Calculated properties

Re$_{3}$Se$_{2}$Te$_{4}$ (P$\bar{6}$m2)
functional: r²SCAN+rVV10
cell volume V: 223.9 Å³
number of atoms in the cell: 9

SmNi3B2 (P6/mmm)
functional: PBEsol
cell volume V (Z = 1): 66.19 Å³

CaYPd4Zn2 (P-6m2)
functional: TM
cell volume V (Z = 1): 147.6 Å³

Au (R-3m)
functional: PBEsol
cell volume V (hexagonal axes): 153.1 Å³
number of atoms in the cell: 9
volume per atom: 17.01 Å³